First-principles data

## Y₆AsBi₃Sb₂ (C2), uniaxial [100] strain of +3%, laterally clamped
DFT (PBEsol) results
D(E) averaged from about 0.4 eV below to about 0.4 eV above E_F: 0.183 states/eV per atom
energy relative to the unstrained structure: 7.891 meV/atom
σ_uniaxial (tensile > 0): 3.042 GPa

## 2H delafossite YCuO₂
r2SCAN meta-GGA results
density: 5.00 g/cm^3
ΔE vs. competing phases: 20 meV/atom
cohesive energy (E_coh): 6.01 eV per atom

## Zn₂AuAlS₄ (C2)
r2SCAN meta-GGA results
theoretical electronic band gap: 2.31 eV

## MgAg₂Ga (Fm3̄m)
r2SCAN meta-GGA results
theoretical electronic band gap: 0.00 eV

## CaIr₂O₆ (P3̄1m), constrained to the BaIr₂O₆ lattice
DFT (PBEsol) results
D(E) averaged from about 0.2 eV below to about 0.2 eV above E_F: 0.706 states/eV per atom
spin polarisation in the vicinity of the Fermi level: 59.86 %
maximum site-projected spin moment: 0.562 μB

## RbGdP₄O₁₂ (P2₁/c)
r2SCAN meta-GGA results
hole effective mass m_h* at 4° from [100]: 16 m0
hole effective mass along b: 37 m0

## CsRb₂CaF₅ (Immm)
r2SCAN meta-GGA results
average electron effective mass: 0.56 m0

## Ca₆RhSb₂ (P6̄2m)
r2SCAN+rVV10 results
net spin moment: 0.19 μB per atom

## NaAg2Te2 (P-3m1), (01-12) surface
r2SCAN meta-GGA results
surface energy γ: 0.28 J/m2

## ordered BaCa₂Si₁.₅Ge₀.₅O₇ (Pm)
DFT (PBEsol) results
theoretical electronic band gap: 3.85 eV

## Pd₂₅Ge₉ (P3̄)
r2SCAN meta-GGA results
density of states at the Fermi level: 0.38 per eV per atom

## ordered Cd₀.₆Hg₀.₄Se₀.₂Te₀.₈ (R3m), biaxial ε_∥ = -2.4%, (101̄0) plane
Stillinger-Weber (force field) results
energy relative to the unstrained structure: 9.141 meV/atom
average in-plane stress (tensile positive): -1.891 GPa

## Hf₂SnS₅Se, neutral vacancy on the hafnium sublattice (VHf) (next to 6 S) in a sheet, pure-element reservoirs, 27-atom supercell
DFT-LDA results
remark: doubtful: it includes the strain energy of another functional's geometry
formation enthalpy: 6.79 eV

## Hf₂TaS₃Se₃, vanadium-on-tantalum substitution in a sheet, doped with 25% vanadium
HSE06 hybrid DFT results
work function Φ: 5.13 eV

## Co₂Al₉ (P2₁/c)
r2SCAN meta-GGA results
resistivity temperature coefficient α at 300 K: 0.40 % per K
electrical resistivity at 77 K: 2.6 uOhm cm
electrical resistivity ρ at 300 K of a 8 nm wire oriented along the most favourable of the three axes: 42 uOhm cm
current-weighted electron mean free path at 300 K: 10 nm
Drude scattering time τ at 300 K: 18 fs
κ_e (Wiedemann–Franz, 300 K): 26 W/m·K

## Sc₂GeTe₄ (C2/m), hole transport
HSE06 + spin-orbit coupling results
maximum PF/τ at 300 K with a Seebeck coefficient of at least 100 μV/K in magnitude: 5.4 ×10¹⁰ W/(m K² s)
maximum PF/τ at 600 K with a Seebeck coefficient of at least 100 μV/K in magnitude: 20 ×10¹⁰ W/(m K² s)